First-principles data

beta-RuP4 (P-1), O on P's site, site 2i at 0.27 0.43 0.45
functional: r2SCAN with HSE06 band edges
transition level above valence band (+1/0): 1.07 eV
transition level below conduction band (+1/0): 0.85 eV
transition level above valence band (0/-1): 1.44 eV
transition level below conduction band (0/-1): 0.49 eV

rhombohedral Al2BaSb2O7 (R32), K dopant on a Ba site (KBa)
functional: DD-RSH-CAM
remark: further charges may be stable
transition level above valence band (0/-1): 1.42 eV
transition level below conduction band (0/-1): 4.37 eV

monoclinic In3BiS4 (Cc), Sn dopant on an In site (SnIn), site 4a at 0.03 0.39 0.78
functional: r2SCAN+rVV10 with HSE06 band edges
transition level above valence band (+1/0): 1.19 eV
transition level below conduction band (+1/0): 0.01 eV

orthorhombic Ti2BaO5 (Pnma), Ta dopant on a Ti site (TaTi), site 4c at 0.27 0.25 0.9
functional: r2SCAN with HSE06 band edges
remark: further charges may be stable
transition level above valence band (+1/0): 4.02 eV
transition level below conduction band (+1/0): 0.51 eV

orthorhombic ZnAgPS4 (Pna2_1), antisite Zn on the S sublattice (ZnS), site 4a at 0.11 0.75 0.33
functional: HSE06 hybrid DFT
transition level above valence band (+2/+1): 1.18 eV
transition level below conduction band (+2/+1): 2.22 eV
transition level above valence band (+1/0): 1.28 eV
transition level below conduction band (+1/0): 2.12 eV
transition level above valence band (0/-2): 2.12 eV
transition level below conduction band (0/-2): 1.27 eV

cubic ordered InAs0.25P0.75 (P-43m), C dopant on a P site (CP)
functional: HSE06 hybrid DFT
transition level above valence band (0/-1): 0.04 eV
transition level below conduction band (0/-1): 1.10 eV

rhombohedral Ga4ZnAs4S (R3m), Mg dopant on a Ga site (MgGa), site 3a at 0 0 0.4
functional: r2SCAN with HSE06 band edges
transition level above valence band (0/-1): 0.04 eV
transition level below conduction band (0/-1): 1.39 eV

rhombohedral ordered LiTa0.75Nb0.25O3 (R3), antisite Li on the Nb sublattice (LiNb)
functional: HSE06 hybrid DFT
transition level above valence band (+1/0): 1.70 eV
transition level below conduction band (+1/0): 3.48 eV
transition level above valence band (0/-4): 2.02 eV
transition level below conduction band (0/-4): 3.17 eV

Mg3Al2Si3O12 (Ia-3d), Ti on Al's site
functional: r2SCAN with HSE06 band edges
transition level above valence band (+1/0): 4.46 eV
transition level below conduction band (+1/0): 2.60 eV
transition level above valence band (0/-1): 6.35 eV
transition level below conduction band (0/-1): 0.71 eV

beta-Ga2O3 (C2/m), Ca–Ge complex (CaGa–GeGa)
functional: PBE0
transition level above valence band (+1/0): 0.88 eV

2H-WS2, P interstitial defect (P(i))
functional: r2SCAN+rVV10 with HSE06 band edges
transition level above valence band (0/-1): 0.09 eV
transition level below conduction band (0/-1): 1.48 eV

Sc2In4O9 (P-3c1), Cl on O's site, site 12g at 0.04 0.36 0.92
functional: HSE06 hybrid DFT
transition level above valence band (+1/0): 3.99 eV
transition level below conduction band (+1/0): 0.02 eV

monoclinic Ca3Ge2As4 (P2_1/c), O dopant on an As site (OAs), site 4e at 0.0 0.56 0.75
functional: HSE06 hybrid DFT
transition level above valence band (+1/-1): 0.66 eV
transition level below conduction band (+1/-1): 0.56 eV

K3VO3S (P21/m), V vacancy
functional: r2SCAN with HSE06 band edges
remark: further charges may be stable
transition level above valence band (+1/0): 3.03 eV
transition level below conduction band (+1/0): 1.30 eV

triclinic Cd2B2O5 (P-1), B vacancy (VB), site 2i at 0.32 0.87 0.18
functional: r2SCAN with HSE06 band edges
transition level above valence band (+2/+1): 0.79 eV
transition level below conduction band (+2/+1): 3.57 eV
transition level above valence band (+1/0): 1.25 eV
transition level below conduction band (+1/0): 3.10 eV
transition level above valence band (0/-1): 2.31 eV
transition level below conduction band (0/-1): 2.05 eV

rhombohedral InSc3S6 (R3), Mg dopant on an In site (MgIn)
functional: r2SCAN with HSE06 band edges
transition level above valence band (+1/-1): 0.37 eV
transition level below conduction band (+1/-1): 2.03 eV

CaCdSn2Se4 (P2/m), Sb on Sn's site, site 1g at 0.5 0 0.5
functional: r2SCAN+rVV10 with HSE06 band edges
transition level above valence band (+1/0): 0.27 eV
transition level below conduction band (+1/0): 0.00 eV

tetragonal Mg2B24C (P-4n2), N dopant on a C site (NC)
functional: r2SCAN with HSE06 band edges
transition level above valence band (+1/0): 3.33 eV
transition level below conduction band (+1/0): 0.06 eV

2H-SiC (P6_3mc), Al dopant on a C site (AlC)
functional: r2SCAN with HSE06 band edges
transition level above valence band (+3/+2): 0.52 eV
transition level below conduction band (+3/+2): 2.65 eV
transition level above valence band (+2/+1): 0.89 eV
transition level below conduction band (+2/+1): 2.27 eV

orthorhombic In2CaS4 (Cccm), In interstitial (In(i))
functional: r2SCAN with HSE06 band edges
remark: further charges may be stable
transition level above valence band (+3/+2): 0.63 eV
transition level below conduction band (+3/+2): 2.48 eV
transition level above valence band (+2/+1): 0.67 eV
transition level below conduction band (+2/+1): 2.44 eV
transition level above valence band (+1/0): 3.08 eV
transition level below conduction band (+1/0): 0.02 eV

orthorhombic SnCdCu2Te2S2 (Fmm2), N dopant on a S site (NS)
functional: HSE06 hybrid DFT
transition level above valence band (0/-1): 0.03 eV
transition level below conduction band (0/-1): 0.53 eV

GaAl3N4 (Pmn21), N on Ga's site
functional: DD-RSH-CAM
transition level above valence band (-3/-4): 5.73 eV
transition level below conduction band (-3/-4): 0.00 eV

orthorhombic AlYSr2Te5 (Cmc2_1), antisite Al on the Y sublattice (AlY)
functional: r2SCAN+rVV10 with HSE06 band edges
transition level above valence band (+1/0): 0.01 eV
transition level below conduction band (+1/0): 1.75 eV
transition level above valence band (0/-1): 1.58 eV
transition level below conduction band (0/-1): 0.18 eV

rhombohedral SrC2O2N2 (R3c), N vacancy (VN), site 18b at 0.04 0.13 0.38
functional: DD-RSH-CAM
transition level above valence band (+1/0): 4.12 eV
transition level below conduction band (+1/0): 3.16 eV
transition level above valence band (0/-1): 5.51 eV
transition level below conduction band (0/-1): 1.77 eV

rhombohedral Ta4Ag2O11 (R-3c), N dopant on an O site (NO), site 36f at 0.03 0.28 0.53
functional: HSE06 hybrid DFT
transition level above valence band (0/-1): 1.33 eV
transition level below conduction band (0/-1): 2.80 eV

MgAl2TiO6 (R3), Co on Mg's site
functional: HSE06 hybrid DFT
transition level above valence band (+2/+1): 0.67 eV
transition level below conduction band (+2/+1): 4.57 eV
transition level above valence band (+1/0): 1.79 eV
transition level below conduction band (+1/0): 3.45 eV
transition level above valence band (0/-1): 5.02 eV
transition level below conduction band (0/-1): 0.22 eV

amorphous WO3, Re on W's site, mean over sites
functional: r2SCAN meta-GGA
remark: the same calculation in HSE06 failed its lab check; a learned potential made the glass
transition level above valence band (+1/0): 2.02 eV
transition level above valence band (0/-1): 2.56 eV
transition level above valence band (-1/-2): 2.64 eV
transition level above valence band (0/-2): 2.60 eV

tetragonal TiBa3S5 (I4/mcm), S interstitial (S(i))
functional: DD-RSH-CAM
transition level above valence band (+2/+1): 0.41 eV
transition level below conduction band (+2/+1): 2.31 eV
transition level above valence band (+1/0): 0.51 eV
transition level below conduction band (+1/0): 2.20 eV
transition level above valence band (0/-2): 2.29 eV
transition level below conduction band (0/-2): 0.43 eV

wurtzite BeO (P63mc), Li on Be's site
functional: r2SCAN with HSE06 band edges
remark: further charges may be stable
transition level above valence band (0/-1): 1.85 eV
transition level below conduction band (0/-1): 7.72 eV

monoclinic C12H6Li2O4 (P2_1/c), O vacancy (VO), site 4e at 0.1 0.67 0.57
functional: DD-RSH-CAM
transition level above valence band (+2/+1): 0.43 eV
transition level below conduction band (+2/+1): 4.06 eV
transition level above valence band (+1/0): 2.40 eV
transition level below conduction band (+1/0): 2.10 eV

thoreaulite (Ta2SnO6), W dopant on a Ta site (WTa)
functional: DD-RSH-CAM
transition level above valence band (+1/0): 1.78 eV
transition level below conduction band (+1/0): 1.72 eV
transition level above valence band (0/-1): 2.19 eV
transition level below conduction band (0/-1): 1.31 eV

α-Al2O3, Mg–N complex (MgAl–NO)
functional: PBE0
remark: Mg_Al–N_O(+4) can rearrange into a lower defect; Mg_Al–N_O(+4) may not be converged
transition level above valence band (+4/+3): 0.48 eV